{"formula": "O-Hf-Si-N glass (18.2 at.% Hf, 18.2 at.% Si and 18.2 at.% N, balance O)", "case": "fluorine substitutional on oxygen (FO), avg. over sites, E_F = 0 at the VBM, F₂ and O₂ molecule references", "xc": "HSE06", "remark": "this method failed its lab check in oxides; a learned potential made the glass", "formation energy (charge +1) [eV]": -2.20, "formation energy (charge -1) [eV]": 4.88}